Simulation summary

| Compound | Symmetry | Theory | CIELAB lightness L* | Color coordinate a* | Colour coordinate b* | C*ab |
|---|---|---|---|---|---|---|
| tetragonal Ca2Au4Ga3Al | No. 115 | DFT-r2SCAN | 86 | -6 | 1 | 6 |